DFT results

Au3Cu (Pm-3m), -2% biaxial strain in the (110) plane; r2SCAN (remark: doubtful: the k-mesh, or the interpolation on it, may be too coarse); density of states within about 0.2 eV of the Fermi level 0.289 states/eV per atom; mean Fermi velocity 9.114 10⁵ m/s
hexagonal La2O3 (P-3m1), +1.5% uniaxial strain along [1-100], other dimensions held; r2SCAN; static dielectric constant 28 [lab value: unstrained La2O3 (P-3m1): static permittivity = 30 (approximate)]
Nb2RuPtSn2 (No. 122); r2SCAN; rms displacement along one axis at 0 K (Nb) 0.033 Å; rms displacement along one axis at 0 K (Ru) 0.032 Å; rms displacement along one axis at 0 K (Pt) 0.028 Å; rms displacement along one axis at 0 K (Sn) 0.033 Å
cubic boron monophosphide, germanium substituting for boron; HSE06 (remark: further charges may be stable); transition level above valence band (+1/0) 1.91 eV; transition level below conduction band (+1/0) 0.06 eV
Ti3Mn2Cd (P4/mmm); r2SCAN; density 6.76 g/cm³; energy above competing phases 13 meV/atom; cohesive energy 3.69 eV/atom; states at Fermi level 0.47 per eV per atom
Ca2RhIr3Sb4 (P-4m2); r2SCAN (remark: metallic, and in good metals electrons carry most of the heat); bulk over shear modulus 4.56; longitudinal sound speed 4.02 km/s; transverse sound speed 1.66 km/s; mean sound speed 1.88 km/s; Debye temperature 201 K; minimum lattice thermal conductivity 0.53 W/(m K)
Ca3Pt2As4 (No. 12); r2SCAN; electrons per atom (filled shells, Pt 5d) 9.2; band centre from the Fermi level (filled shells, Pt 5d) -3.51 eV; electrons per atom (filled shells, As 4s) 1.7; band centre from the Fermi level (filled shells, As 4s) -11.51 eV; electrons per atom (filled shells, As 4p) 4.0; band centre from the Fermi level (filled shells, As 4p) -3.66 eV
LuSc2N (No. 194), (0001) surface plane; r2SCAN; surface energy 1.2 J/m2